First-principles data

Q: What does PBEsol give for La6Al2O [Fm-3m]?
A: The unit cell volume is 978.2 Å³ and the number of formula units Z is 4.

Q: What does r2SCAN give for IrPdCoNiSi2 [Pmm2]?
A: The unit cell volume is 73.88 Å³ and the number of formula units Z is 1.

Q: What does r2SCAN give for CuBaSO [Pmmm]?
A: The unit cell volume is 80.50 Å³ and the number of atoms in the cell is 4.

Task: estimate the HSE06+D3(BJ) result for Ta2W2S7Se [P3m1].
Answer: unit cell volume 213.3 Å³, number of formula units Z 1 and volume per atom 17.78 Å³

Task: estimate the PET-OMAD-S (machine-learned potential) result for LiSb2 [Pa-3].
Answer: unit cell volume (Z = 4) 274.9 Å³ and volume per atom 22.91 Å³

Q: What does r2SCAN give for RbTmO2 [R-3m]?
A: The unit cell volume (hexagonal axes, 12 atoms) is 199.0 Å³.

Q: What does LDA give for Ga2NP [Pmn21]?
A: The unit cell volume is 120.3 Å³ and the number of atoms in the cell is 8.

Task: estimate the MACE-MPA-0 (machine-learned potential) result for WCrF6 [R-3].
Answer: unit cell volume (hexagonal axes, 24 atoms) 350.7 Å³